r²SCAN gives PaN (space group P6<sub>3</sub>/mmc, no. 194) a magnetic moment per formula unit of 0.00 μB.
r2SCAN+rVV10 gives BaBr<sub>3</sub> (space group P-1, no. 2) a magnetic moment per formula unit of 0.00 μB.
r²SCAN predicts that Hf<sub>5</sub>BN<sub>3</sub> (space group Cm, no. 8) has a magnetic moment per formula unit of 0.00 μB.
HSE gives Sc<sub>4</sub>Mn<sub>2</sub>Fe<sub>2</sub>Si<sub>3</sub>Ge (space group Pm, no. 6) (remark: another spin order may be lower) a magnetic moment per formula unit of 13.08 μB.